Computed values

Compound; Space group; Method; Result; measured
hexagonal Y3IrPd2Al3; P-62m; r2SCAN; "energy above hull 8 meV/atom; cohesive energy 5.21 eV/atom; states at Fermi level 0.53 per eV per atom; unenhanced Sommerfeld coefficient 11.25 mJ/(mol K²); density 7.06 g/cm³; formation energy with spin-orbit coupling -0.938 eV/atom"; -
orthorhombic Ca7Sb3N2; Cmmm; r2SCAN; "energy above hull 76 meV/atom; cohesive energy 3.84 eV/atom; states at Fermi level 0.35 per eV per atom; unenhanced Sommerfeld coefficient 9.8 mJ/(mol K²); density 3.86 g/cm³; formation energy with spin-orbit coupling -1.191 eV/atom"; -
Ba3NbP4; Pnma; r²SCAN+rVV10; "energy above hull 59 meV/atom; cohesive energy 4.61 eV/atom; states at Fermi level 0.12 per eV per atom; unenhanced Sommerfeld coefficient 2.32 mJ/(mol K²); density 4.53 g/cm³"; -
monoclinic Sc6Te3SeS2; C2/m; r2SCAN; "energy above hull 51 meV/atom; cohesive energy 4.94 eV/atom; states at Fermi level 0.39 per eV per atom; unenhanced Sommerfeld coefficient 11.0 mJ/(mol K²); density 5.05 g/cm³; formation energy with spin-orbit coupling -1.654 eV/atom"; -
orthorhombic SrNiPdGa5; Imm2; r2SCAN; "energy above hull 49 meV/atom; cohesive energy 3.60 eV/atom; states at Fermi level 0.25 per eV per atom; unenhanced Sommerfeld coefficient 4.72 mJ/(mol K²); density 6.93 g/cm³"; -
orthorhombic V3Mo2Ru; Cmmm; r2SCAN; "energy above hull 3 meV/atom; cohesive energy 5.52 eV/atom; states at Fermi level 0.55 per eV per atom; unenhanced Sommerfeld coefficient 7.74 mJ/(mol K²); density 8.84 g/cm³"; -
tetragonal Cr2Mn2Fe2GeSi; P-4m2; r2SCAN; "energy above hull 112 meV/atom; cohesive energy 3.99 eV/atom; states at Fermi level 0.68 per eV per atom; unenhanced Sommerfeld coefficient 12.80 mJ/(mol K²); density 6.81 g/cm³"; -
orthorhombic Y6Ni2Rh; Immm; r2SCAN; "energy above hull 38 meV/atom; cohesive energy 4.75 eV/atom; states at Fermi level 0.79 per eV per atom; unenhanced Sommerfeld coefficient 16.74 mJ/(mol K²); density 5.84 g/cm³"; -
rhombohedral ScZrMnCo3; R3m; r2SCAN; "energy above hull 43 meV/atom; cohesive energy 4.78 eV/atom; states at Fermi level 0.68 per eV per atom; unenhanced Sommerfeld coefficient 9.60 mJ/(mol K²); density 7.15 g/cm³"; -
monoclinic Pd8GaAl2; C2/m; r2SCAN; "energy above hull 33 meV/atom; cohesive energy 4.51 eV/atom; states at Fermi level 0.34 per eV per atom; unenhanced Sommerfeld coefficient 8.9 mJ/(mol K²); density 10.06 g/cm³"; -
Ag2Ga; Cmc21; r2SCAN; "energy above hull 7 meV/atom; cohesive energy 2.86 eV/atom; states at Fermi level 0.24 per eV per atom; unenhanced Sommerfeld coefficient 1.68 mJ/(mol K²); density 9.33 g/cm³"; -
Ag4Te3S8; R-3m; r2SCAN; "energy above hull 117 meV/atom; cohesive energy 2.75 eV/atom; states at Fermi level 0.13 per eV per atom; unenhanced Sommerfeld coefficient 4.8 mJ/(mol K²); density 5.09 g/cm³; formation energy with spin-orbit coupling 0.054 eV/atom"; -
BaRh2B2; I4/mmm; r2SCAN; "energy above hull 0.0 meV/atom; cohesive energy 5.64 eV/atom; states at Fermi level 0.22 per eV per atom; unenhanced Sommerfeld coefficient 2.60 mJ/(mol K²); density 6.93 g/cm³"; -
tetragonal HfNbGa6; P4/mmm; r2SCAN; "energy above hull 0.0 meV/atom; cohesive energy 4.11 eV/atom; states at Fermi level 0.16 per eV per atom; unenhanced Sommerfeld coefficient 3.04 mJ/(mol K²); density 8.84 g/cm³; formation energy with spin-orbit coupling -0.381 eV/atom"; -
orthorhombic Y2ZrRhPt2Zn3; Amm2; r2SCAN; "energy above hull 59 meV/atom; cohesive energy 4.78 eV/atom; states at Fermi level 0.61 per eV per atom; unenhanced Sommerfeld coefficient 12.87 mJ/(mol K²); density 9.48 g/cm³; formation energy with spin-orbit coupling -0.871 eV/atom"; -
tetragonal NiSc2N2; I4/mmm; r2SCAN; "energy above hull 135 meV/atom; cohesive energy 6.07 eV/atom; states at Fermi level 0.15 per eV per atom; unenhanced Sommerfeld coefficient 1.80 mJ/(mol K²); density 5.01 g/cm³"; -
hexagonal Y3ZrSb5; P6_3/mcm; r²SCAN+rVV10; "energy above hull 105 meV/atom; cohesive energy 4.72 eV/atom; states at Fermi level 0.39 per eV per atom; unenhanced Sommerfeld coefficient 8.37 mJ/(mol K²); density 6.90 g/cm³; formation energy with spin-orbit coupling -1.058 eV/atom"; -
SrAgMnCl6; P-31c; r²SCAN+U+rVV10; "energy above hull 62 meV/atom; states at Fermi level 0.22 per eV per atom; unenhanced Sommerfeld coefficient 4.59 mJ/(mol K²); density 3.46 g/cm³"; -
ZrRuRhIn; F-43m; r2SCAN; "energy above hull 0.0 meV/atom; cohesive energy 5.67 eV/atom; states at Fermi level 0.09 per eV per atom; unenhanced Sommerfeld coefficient 0.88 mJ/(mol K²); density 10.15 g/cm³"; -
rhombohedral Co2Ni3; R-3m; r2SCAN; "energy above hull 26 meV/atom; cohesive energy 4.68 eV/atom; states at Fermi level 0.97 per eV per atom; unenhanced Sommerfeld coefficient 11.45 mJ/(mol K²); density 9.22 g/cm³"; Co0.4Ni0.6 (alloy, Fm-3m): density = 9 g/cm³ (film, electrodeposited)
monoclinic Fe5O7; C2/m; r2SCAN; "energy above hull 131 meV/atom; cohesive energy 5.13 eV/atom; states at Fermi level 0.28 per eV per atom; unenhanced Sommerfeld coefficient 7.8 mJ/(mol K²); density 5.70 g/cm³"; -
trigonal BaSn2; P-3m1; r2SCAN; "energy above hull 0.0 meV/atom; cohesive energy 3.55 eV/atom; states at Fermi level 0.04 per eV per atom; unenhanced Sommerfeld coefficient 0.24 mJ/(mol K²); density 5.77 g/cm³; formation energy with spin-orbit coupling -0.699 eV/atom"; -
MgAu4Al; C2/m; r2SCAN; "energy above hull 7 meV/atom; cohesive energy 3.57 eV/atom; states at Fermi level 0.27 per eV per atom; unenhanced Sommerfeld coefficient 3.78 mJ/(mol K²); density 13.72 g/cm³; formation energy with spin-orbit coupling -0.419 eV/atom"; -
NbNi14Cu; P4/mmm; r2SCAN; "energy above hull 56 meV/atom; cohesive energy 4.73 eV/atom; states at Fermi level 1.11 per eV per atom; unenhanced Sommerfeld coefficient 41.8 mJ/(mol K²); density 9.25 g/cm³"; -
tetragonal Nb2Ru5AlSi2; P4/mbm; r2SCAN; "energy above hull 83 meV/atom; cohesive energy 6.31 eV/atom; states at Fermi level 0.27 per eV per atom; unenhanced Sommerfeld coefficient 6.3 mJ/(mol K²); density 9.00 g/cm³"; -
tetragonal Sc5InGa4; P4/mmm; r2SCAN; "energy above hull 53 meV/atom; cohesive energy 3.99 eV/atom; states at Fermi level 0.39 per eV per atom; unenhanced Sommerfeld coefficient 9.1 mJ/(mol K²); density 5.29 g/cm³"; -
Zr8Co2C; C2/m; r2SCAN; "energy above hull 50 meV/atom; cohesive energy 5.96 eV/atom; states at Fermi level 0.93 per eV per atom; unenhanced Sommerfeld coefficient 24.2 mJ/(mol K²); density 6.78 g/cm³"; -
tetragonal Ac2Sc2Ge2C; I4/mmm; r2SCAN; "energy above hull 0.0 meV/atom; cohesive energy 5.26 eV/atom; states at Fermi level 0.07 per eV per atom; unenhanced Sommerfeld coefficient 1.19 mJ/(mol K²); density 6.75 g/cm³; formation energy with spin-orbit coupling -0.903 eV/atom"; -
monoclinic Ba3Ag4Sn8; C2/m; r2SCAN; "energy above hull 0.0 meV/atom; cohesive energy 3.35 eV/atom; states at Fermi level 0.28 per eV per atom; unenhanced Sommerfeld coefficient 9.9 mJ/(mol K²); density 7.00 g/cm³; formation energy with spin-orbit coupling -0.440 eV/atom"; -
WGa12Al6; R-3; r2SCAN; "energy above hull 122 meV/atom; cohesive energy 3.28 eV/atom; states at Fermi level 0.33 per eV per atom; unenhanced Sommerfeld coefficient 14.6 mJ/(mol K²); density 5.85 g/cm³; formation energy with spin-orbit coupling 0.069 eV/atom"; -
rhombohedral SrBi2InO6; R3; r2SCAN; "energy above hull 106 meV/atom; cohesive energy 4.26 eV/atom; states at Fermi level 0.15 per eV per atom; unenhanced Sommerfeld coefficient 3.5 mJ/(mol K²); density 7.67 g/cm³; formation energy with spin-orbit coupling -1.588 eV/atom"; -
orthorhombic SrCaAuAl; Amm2; r2SCAN; "energy above hull 77 meV/atom; cohesive energy 3.23 eV/atom; states at Fermi level 0.80 per eV per atom; unenhanced Sommerfeld coefficient 7.56 mJ/(mol K²); density 4.98 g/cm³; formation energy with spin-orbit coupling -0.524 eV/atom"; -